Calculated properties

Calculations on Ag2CoV2Te6 (C2/m, #12) with r²SCAN+rVV10 yield a site moments (Co) of 0.46 μB and a site moments (V) of 1.98 μB.
With DFT (r2SCAN), we obtain for Sc3Zr3FeBi2 (P-62m, #189) a site moments (Sc) of 0.14 μB and a site moments (Fe) of 2.31 μB.
With DFT (r2SCAN), we obtain for NbVCrRu (P4mm, #99) a site moments (Nb) of -0.18 μB, a site moments (V) of -0.66 μB, a site moments (Cr) of 0.86 μB and a site moments (Ru) of 0.14 μB.
With r²SCAN+U, we obtain for Cs3CrF7 (Pbam, #55) a site moments (Cr) of 1.63 μB.
With DFT (r2SCAN), we obtain for Sc3Fe7Co2 (R-3m, #166) a site moments (Co) of 1.86 μB.
Calculations on C2H14CuF8N2O4V2 (P-1, #2) with r²SCAN+U+rVV10 yield a site moments (Cu) of -0.75 μB and a site moments (V) of 0.72 μB.
With DFT (r2SCAN), we obtain for V2MoRh (P4/mmm) a site moments (V) of 0.55 μB, a site moments (Mo) of -0.33 μB and a site moments (Rh) of 0.21 μB.
With r²SCAN+U, we obtain for BaNbV2O8 (P-3m1, #164) a site moments (Nb) of 0.21 μB and a site moments (V) of 0.26 μB.
Calculations on TiFeSb (F-43m, #216) with DFT (r2SCAN) yield a site moments (Ti) of -0.84 μB and a site moments (Fe) of 2.04 μB.
With DFT (r2SCAN), we obtain for TlCuF4 (I4/mcm) a site moments (Tl) of -0.08 μB and a site moments (Cu) of 0.68 μB.
Calculations on AcZnPuO6 (P312) with DFT (r2SCAN) yield a site moments (Pu) of 1.18 μB and a site moments (O) of -0.07 μB.
With DFT (r2SCAN), we obtain for SrYMgIn (P4mm, #99) a site moments (Y) of 0.07 μB.
With DFT (r2SCAN), we obtain for cubic double perovskite Ba2MgOsO6 a site moments (Os) of 0.89 μB and a site moments (O) of 0.08 μB.
Calculations on Fe2Ni8Cu (C2/m, #12) with DFT (r2SCAN) yield a site moments (Fe) of 3.10 μB and a site moments (Cu) of 0.06 μB.
With r²SCAN+U, we obtain for Cs2UBr5Cl (I4mm, #107) a site moments (U) of 1.90 μB.
Calculations on CoNi4Cu (P4/mmm, #123) with DFT (r2SCAN) yield a site moments (Co) of 1.98 μB.